vdW-DF3-opt2 predicts that PtAs₂O₂ (space group R-3m) has a unit cell volume (hexagonal axes) of 245.9 Å³ and a number of formula units Z of 3. rVV10 gives Pt₂S₃Te (space group P3m1) a unit cell volume of 124.5 Å³ and a number of atoms in the cell of 6. r2SCAN gives Hf₅Te₄ (space group I4/m) a unit cell volume (Z = 2) of 433.9 Å³. PET-MAD-S 1.6 (machine-learned potential) predicts that Ag3Sn (space group Pm-3m) has a unit cell volume (Z = 1) of 75.98 Å³. r²SCANh predicts that LuTiTaO₆ (space group P2₁/c) has a unit cell volume (36 atoms) of 411.1 Å³. MACE-MPA-0 (machine-learned potential) predicts that HgZn₂S₃ (space group P6₃mc) has a unit cell volume of 267.7 Å³ and a number of atoms in the cell of 12. LDA gives Hf₂Zr₂C (space group P-3m1) a unit cell volume (Z = 1) of 90.38 Å³. PBE+U gives NbRuO₄ (space group Cmmm) a unit cell volume of 137.5 Å³ and a number of atoms in the cell of 12. PBE+D3 predicts that zinc-blende gallium phosphide has a unit cell volume of 167.5 Å³, a number of formula units Z of 4 and a volume per atom of 20.93 Å³. r2SCAN predicts that Ca₅In₄Ga (space group P4/mmm) has a unit cell volume (10 atoms) of 275.0 Å³ and a volume per atom of 27.50 Å³. PBE predicts that ZrHfMo₂Si₄ (space group Pmm2) has a unit cell volume (8 atoms) of 132.9 Å³. HISS gives RuMoSi4C6 (space group P3m1) a unit cell volume of 129.9 Å³ and a number of formula units Z of 1. r2SCAN predicts that Fe8N (space group I4/mmm) has a unit cell volume of 202.0 Å³ and a number of atoms in the cell of 18. vdW-DF-cx gives In₂Ga₂S₅Se (space group C2) a unit cell volume of 423.8 Å³ and a number of formula units Z of 2. PET-OMAD-S (machine-learned potential) predicts that MgCd₃S₂Se₂ (space group P3m1) has a unit cell volume of 207.1 Å³, a number of formula units Z of 1 and a volume per atom of 25.88 Å³. PBEsol gives Ag₂CaSnCl₆ (space group R3) a unit cell volume (hexagonal axes, 30 atoms) of 764.9 Å³ and a volume per atom of 25.50 Å³.